crystal	space group	method	result
O3 Rh2	Ia-3, no. 206	r2SCAN	cell volume (Z = 16) 872.8 Å³
C2 Nb1 Zr1	P4/mmm, no. 123	PBEsol	volume of the conventional unit cell 47.23 Å³; number of formula units Z 1; volume per atom 11.81 Å³
BaCa2(O2)3	P-1	r2SCAN	unit-cell volume 123.7 Å³; number of atoms in the cell 9
Au2 Pb1 Se2	I4$_{1}$/amd, no. 141	r²SCAN+rVV10	cell volume V (20 atoms) 510.2 Å³
CsRbZnTe	F-43m	PBEsol	conventional cell volume 637.3 Å³; number of formula units Z 4
As1 In2 P1	P-4m2, no. 115	RPBE	unit cell volume 117.2 Å³; number of formula units Z 1
Ba3 O9 Ti2 Zr1	Cmmm, no. 65	PBE	unit-cell volume (Z = 2) 411.3 Å³
Ga5P2As3	R3m	GFN1-xTB (tight binding)	unit cell volume (hexagonal axes) 700.0 Å³; number of formula units Z 3